Simulation summary

In₃CuAg₁₂ (space group P4/mmm) (+2.4% uniaxial deformation along [110], cell otherwise fixed) was studied in r²SCAN, where its N(E) within ~0.4 eV of EF equals 0.294 states/eV per atom and its axial stress under uniaxial loading (tensile positive) equals 3.316 GPa. VCo₂Si (space group Fm3̄m) was studied in r²SCAN, where its upper limit of the phonon spectrum equals 389 cm-1, its average phonon frequency equals 245 cm-1, its Debye temperature from the mean phonon frequency equals 470 K, its largest gap in the phonon spectrum equals 15 cm-1, its energy of zero-point lattice vibrations equals 45.5 meV atom⁻¹ and its constant-volume specific heat capacity at 298 K equals 0.448 J/g·K. Within r²SCAN, CeAuIn (space group P-62m) is found to have a Vzz(In) of 5.76 ×10²¹ V/m², a magnitude of CQ(In) of 108 MHz and an In NQR frequency ν_NQR (highest line) of 17.9 MHz. ScOCl (space group Pmmn) (for T = 300 K) was studied in r2SCAN+rVV10, where its third- to second-order force ratio F3/F2 in percent at classical thermal displacements equals 15, its percentage of the inverse lifetime of heat-carrying phonons due to four-phonon collisions equals 24 and its coherences' conductivity κC as a percentage of total lattice thermal conductivity equals 2. Pd₃Ta₂S₈ (space group Pbam) was studied in r²SCAN, where its effective mass of electrons along the crystallographic c axis equals 0.39 m_0, its electron effective mass along a equals 1.1 m_0 and its electron effective mass along [010] equals 2.7 m_0. Within r2SCAN+U, U₃NiCs₂O₁₂ (space group R3̄m) is found to have a Vzz(Cs) of 1.46 ×10²¹ V/m², an EFG asymmetry parameter η at the Cs site of 0.00, a magnitude of CQ(Cs) of 0.121 MHz, a Cs NQR frequency ν_NQR (highest line) of 0.026 MHz, a Vzz(Ni) of 0.11 ×10²¹ V/m² and an EFG asymmetry parameter η at the Ni site of 0.00. Within r2SCAN + spin-orbit coupling, Pd₃Fr₂Te₄ (space group Fmmm) is found to have a SOC-corrected r2SCAN band gap of 0.79 eV. Ca₂Cs₄Te₃S (space group Cm) was studied in HSE12, where its CBM effective mass equals 0.31 m_0.